Simulation summary

r2SCAN+rVV10 gives C20H24N2O10 [P-1] an average QTAIM charge of C of 0.38 e, an average QTAIM charge of H of 0.29 e, an average QTAIM charge of O of -1.24 e and an average QTAIM charge of N of -1.14 e.
r²SCAN predicts that Pd3B [Pnma] (at 300 K) has a frequency at 50% cumulative lattice thermal conductivity of 63 cm-1 and a frequency at 90% cumulative lattice thermal conductivity of 150 cm-1.
HSE predicts that Sn2Rh [I4/mcm] (on the lattice of CoSn2) has a calculated band-gap energy of 0.00 eV. Experimentally, unstrained Sn2Rh (C16, I4/mcm) has a band gap of 0 eV (a metal, no gap).
r²SCAN gives AlPdIrMg [F-43m] a mean Bader basin volume V_Bader of Mg of 4.8 Å^3, a mean Bader basin volume V_Bader of Ir of 26.4 Å^3, a mean Bader basin volume V_Bader of Pd of 20.1 Å^3 and a mean Bader basin volume V_Bader of Al of 5.8 Å^3.
r²SCAN predicts that the (110) face of ZnHfGe2 [P4/nmm] has a work function φ of 4.29 eV.
r²SCAN predicts that Sc4TiZn5 [P4/mmm] has a Sc 3d projected DOS at the Fermi level (states/eV per Sc atom) of 1.12, a Ti 3d projected DOS at the Fermi level (states/eV per Ti atom) of 0.73 and a Zn 3d projected DOS at the Fermi level (states/eV per Zn atom) of 0.017.
r²SCAN gives PtSc2Si3 [Fmmm] a density ρ of 5.89 g/cm³, an energy above the lowest-energy combination of other phases of 21 meV per atom, a cohesive energy (E_coh) of 5.54 eV/atom and an electronic DOS g(EF) of 0.47 per eV per atom.
r2SCAN+rVV10 gives V3Nb2Ag15S20 [P-42m] a me* (∥ ab) of 4.4 m_e.
GGA-PBEsol predicts that GdRu2GeSi [I4mm] has a magnetic moment per atom of 1.42 Bohr magnetons per atom.
r2SCAN+rVV10 predicts that ZnY2Se4 spinel has a mean Bader basin volume V_Bader of Y of 14.9 Å^3, a mean Bader basin volume V_Bader of Zn of 15.4 Å^3 and a mean Bader basin volume V_Bader of Se of 35.1 Å^3.
TASK predicts that CuAu2FrSe2 [C2/m] has a hole conductivity effective mass (directional harmonic mean) of 0.577 m_e.
r²SCAN predicts that LiTlC2O6 [R-3] has a density-of-states mass of conduction electrons of 1.9 m_e, an effective density of states in the conduction band at room temperature of 6.4e+19 cm^-3, an energy separation to the next conduction band of 3.54 eV, a mh* of 3.5 m_e, a hole DOS effective mass of 14 m_e and a hole effective density of states (Nv) at room temperature of 1.4e+21 cm^-3.
r²SCAN gives AgBaP3O9 [P2_12_12_1] (remark: signs depend on the cell's orientation) a r41 of -0.11 pm/V, a r52 of -0.09 pm/V and a r63 of -0.03 pm/V.
r²SCAN gives C15 Co2Ta [Fd-3m] a N(E) within ~0.4 eV of EF of 1.010 states/eV per atom, a spin polarization near EF of 4.97 % and a max. atomic spin moment ms of 1.458 μB.
r2SCAN+rVV10 gives CeCa2N2 [R-3m] an absorption cross section per unit volume of a small sphere in water from 400 to 700 nm of 12 μm²/μm³ and an absorption cross section per unit volume of a small sphere in water from 700 to 1350 nm of 15 μm²/μm³.
r²SCAN predicts that Sn2ZnRh2 [P4/mbm] (remark: metallic, and in good metals electrons carry most of the heat) has a K/μ of 3.38, a longitudinal elastic wave velocity (vl) of 4.55 km/s, a shear wave velocity of 2.09 km/s, an average sound velocity of 2.36 km/s, a characteristic Debye temperature Θ of 271 K and a κL,min of 0.72 W m-1 K-1.
r2SCAN shifted to the HSE06 gap gives TiO2 [P3_121] a n(0) of 1.83, an ε_inf of 3.33, a 589 nm refractive index of 1.87, a static electronic birefringence of 0.016, a Δn at 589 nm of 0.019 and an Abbe number of 25. As measured, TiO2 (phase not stated) has a refractive index of 2.72 (powder, at 589 nm, pigment). As measured, TiO2 (rutile, P42/mnm) has an electronic permittivity of 7.37 (weighted mean over directions) and a size of the birefringence of 0.287 (mean value).
r2SCAN+DMFT at 600 K with a fixed double counting, paramagnetic predicts that WTi [Cmmm] has a DMFT bandgap Eg in the PM phase of 0.0 eV, a DMFT mass renormalization of 1.13, a linear specific-heat coefficient γ (DMFT, per f.u.) of 7.4 mJ/(mol K²), an instantaneous local moment from dynamical mean-field theory of 1.6 μB and a local magnetic moment at long times in dynamical mean-field theory of 0.19 μB.
r2SCAN+rVV10 predicts that IrCs2O2Cl4 [I4/mmm] has an Ir-site μ_spin magnitude (incl. SOC) of 0.26 μB, an O-site μ_spin magnitude (incl. SOC) of 0.27 μB and a total spin moment (SOC included) of 1.00 μB per formula unit.
r2SCAN and r2SCAN+rVV10 predicts that AlPSe4 [P-42c] has an ordinary index of refraction no (E ⊥ c) of 2.318 and a refractive index for light polarized along the c axis of 2.343.
r2SCAN+U gives Mn2YBaO5 [P4/nmm] a square root of the c-axis mean-square displacement (MSD) of O at 298 K of 0.102 Å and a r.m.s. amplitude of thermal vibration of O transverse to the c-axis at T = 298 K of 0.084 Å.
PET-OMat-S (machine-learned potential) gives NiFe2Rh6Ti3 [C2/m] a formation energy from the elements of -0.52 eV/atom.
r²SCAN gives HfTi2NiCu2Al3 [Amm2] an average QTAIM charge of Hf of 1.48 e, an average QTAIM charge of Ti of 1.36 e, an average QTAIM charge of Ni of -3.24 e, an average QTAIM charge of Cu of -2.38 e and an average QTAIM charge of Al of 1.27 e.
r²SCAN predicts that ZnCuNiCa [R3m] has an absorption cross section per unit volume of a small sphere in water from 400 to 700 nm of 23 μm²/μm³ and an absorption cross section per unit volume of a small sphere in water from 700 to 1350 nm of 6.3 μm²/μm³.